Formula; Space group; Theory; Remark; Result
NiNbO3F; Cc; r2SCAN+U; -; volume of the conventional unit cell (Z = 4) 274.6 Å³
rutile (titanium(IV) oxide); -; GFN1-xTB (tight binding); -; volume of the conventional unit cell (6 atoms) 55.57 Å³
MgRh2In; Fm-3m; r²SCAN; -; volume of the conventional unit cell (16 atoms) 249.2 Å³
PtCo₃GeSi₃; Pm, No. 6; PET-OMat-S (machine-learned potential); -; "volume of the conventional unit cell (Z = 1) 104.4 Å³; volume per atom 13.05 Å³"
Cu₂HgIn₂S₅; Cm, No. 8; r²SCAN; -; "volume of the conventional unit cell 442.6 Å³; number of atoms in the cell 20"
Sc₂B₃C₂; Cmmm, No. 65; r²SCAN; -; "volume of the conventional unit cell 145.3 Å³; number of formula units Z 2; volume per atom 10.38 Å³"
Ti₂MoPt; Fm3̄m, No. 225; BEEF-vdW; -; volume of the conventional unit cell (Z = 4) 249.6 Å³
Rb₂MnW₃O₁₂; R3̄m, No. 166; PBE+U; -; volume of the conventional unit cell (hexagonal axes, 54 atoms) 818.1 Å³
HfTaN2; Amm2; r²SCAN; -; "volume of the conventional unit cell 265.6 Å³; number of atoms in the cell 24"
W₂HfSi₆; C2/m, No. 12; PBE; -; "volume of the conventional unit cell 262.0 Å³; number of atoms in the cell 18"
ordered Zr₀.₅Ti₀.₅O₂; P2₁/m, No. 11; PBEsol; doubtful: the cell's symmetry or starting geometry may have kept it from a lower structure; "volume of the conventional unit cell 136.3 Å³; number of atoms in the cell 12"
Mg₂SiS₄; Fd3̄m, No. 227; BEEF-vdW; -; "volume of the conventional unit cell (Z = 8) 1070 Å³; volume per atom 19.11 Å³"
YScO3; R-3c; MACE-MPA-0 (machine-learned potential); -; "volume of the conventional unit cell (hexagonal axes) 383.1 Å³; number of atoms in the cell 30"
Sc₄Al₃Ru; Im3̄m, No. 229; PBEsol; -; "volume of the conventional unit cell 287.9 Å³; number of formula units Z 2; volume per atom 17.99 Å³"
RbTl₃I₄; Pm3̄m, No. 221; r2SCAN+rVV10; -; "volume of the conventional unit cell (8 atoms) 348.1 Å³; volume per atom 43.51 Å³"
Y2Fe3RuAs2P2; C2; r²SCAN; -; "volume of the conventional unit cell (20 atoms) 302.7 Å³; volume per atom 15.14 Å³"
Ta₂V₃Mn; R3̄m, No. 166; r2SCAN+rVV10; -; volume of the conventional unit cell (hexagonal axes, 18 atoms) 257.6 Å³
V₅SiB₂ T2 phase; -; PBE; -; volume of the conventional unit cell (Z = 4) 359.0 Å³
TbHTe; P6̄m2, No. 187; r²SCAN; -; "volume of the conventional unit cell 59.04 Å³; number of atoms in the cell 3"
MnBiFeRuO₆; R3, No. 146; PBEsol; not the ground state; volume of the conventional unit cell (hexagonal axes, 30 atoms) 339.0 Å³
Li₃Sc₄Ni₄Zn₃Sb₇; R3, No. 146; HSE06; -; "volume of the conventional unit cell (hexagonal axes) 1220 Å³; number of formula units Z 3"
Hf₂GeTiO₈; Cmm2, No. 35; PBEsol; -; volume of the conventional unit cell (24 atoms) 268.0 Å³
HfTi₂Ir₉; P3̄m1, No. 164; r²SCAN; -; "volume of the conventional unit cell 176.2 Å³; number of formula units Z 1"
FeRhPdNi; Pmmm, No. 47; PBEsol; -; "volume of the conventional unit cell 50.83 Å³; number of formula units Z 1"